SevenNet-0 (machine-learned potential) run on MgZrPd2 (space group Fm-3m, #225) finished: cell volume V (Z = 4) = 284.3 Å³
PBE+D3(BJ) run on Al4TeSe2S (space group P3m1, #156) finished: unit-cell volume = 200.9 Å³, number of formula units Z = 1
r2SCAN run on Ti3Ta2Rh (space group Cmmm, #65) finished: unit cell volume = 393.1 Å³, number of atoms in the cell = 24
r2SCAN+D3(BJ) run on RbBrF2 (space group P63/mmc) finished: unit cell volume (Z = 2) = 211.9 Å³
PET-MAD-S 1.6+D3(BJ) (machine-learned potential) run on Li2Ga2SeS3 (space group C2) finished: unit cell volume = 325.7 Å³, number of formula units Z = 2, volume per atom = 20.36 Å³
optB88-vdW run on Cd2AsBr (space group R3m, #160) finished: cell volume V (hexagonal axes, 12 atoms) = 369.4 Å³
r2SCAN+rVV10 run on TiSnVS6 (space group P-31c, #163) finished: unit cell volume (18 atoms) = 362.8 Å³, volume per atom = 20.16 Å³
PBEsol run on MgCo6P4 (space group P-6m2, #187) finished: cell volume = 121.1 Å³, number of atoms in the cell = 11
r2SCAN run on Mn3Cu6Ge4 (space group P6/mmm, #191) finished: unit cell volume = 186.4 Å³, number of formula units Z = 1
PBE run on CsAu2Cl3 (space group Cmcm, #63) finished: unit cell volume (24 atoms) = 793.1 Å³
PBEsol run on HfTaRh6 (space group P4/mmm, #123) finished: unit cell volume = 115.9 Å³, number of atoms in the cell = 8
LDA run on H8PNF2 (space group F-43m, #216) finished: conventional cell volume (48 atoms) = 335.9 Å³
PBE run on UAs2 (space group P4/nmm) finished: cell volume = 127.0 Å³, number of formula units Z = 2, volume per atom = 21.16 Å³
PBEsol run on YCo2B2 (space group Fmmm, #69) finished: conventional cell volume = 228.4 Å³, number of atoms in the cell = 20
r2SCAN+D3(BJ) run on ZrMo2O8 (space group P-3m1, #164) finished: cell volume V (Z = 1) = 172.2 Å³
PET-OMAD-S (machine-learned potential) run on CsZnAs (space group P4/nmm) finished: volume of the conventional unit cell = 164.1 Å³, number of atoms in the cell = 6